spin-polarised G0W0@HSE06 (with PBE+U's spin-orbit coupling added) run on AgCoF3 (P21/m), start: HSE06 finished: G0W0(HSE06) quasiparticle gap including SOC = 4.41 eV, CBM spin splitting (G0W0+SOC, HSE06 starting point) = 0.00 eV, E(lowest empty d) − E_CBM (G₀W₀/HSE06 + SOC) = 2.56 eV
spin-polarised G0W0@HSE06 (with PBE+U's spin-orbit coupling added) run on CdNi2O3 (P-3m1), start: HSE06 finished: G0W0(HSE06) quasiparticle gap including SOC = 2.64 eV, CBM spin splitting (G0W0+SOC, HSE06 starting point) = 0.00 eV, E(lowest empty d) − E_CBM (G₀W₀/HSE06 + SOC) = 1.88 eV